First-principles data

RbH5 (space group C2/m) was studied in r²SCAN, where its field gradient Vzz (Rb) equals -2.80 ×10²¹ V/m², its field gradient's asymmetry (Rb) equals 0.73, its quadrupole coupling size (Rb) equals 9.03 MHz and its highest NQR line (Rb) equals 4.90 MHz.

Within r²SCAN, EuSe2O5 (space group P-1) is found to have an electrons per atom (filled shells, O 2p) of 4.7 and a band centre from the Fermi level (filled shells, O 2p) of -4.48 eV.

Within r2SCAN+U+rVV10, KFeCl4 (space group Pnna) is found to have an elastic constant (C11) of 30.4 GPa, an elastic constant (C12) of 12.5 GPa, an elastic constant (C13) of 8.8 GPa, an elastic constant (C22) of 20.2 GPa, an elastic constant (C23) of 6.3 GPa and an elastic constant (C33) of 26.9 GPa.

Within r²SCAN, YGaSi (space group Imma) is found to have a mean on site force constant (Y) of 104 N/m, a mean on site force constant (Ga) of 150 N/m and a mean on site force constant (Si) of 159 N/m.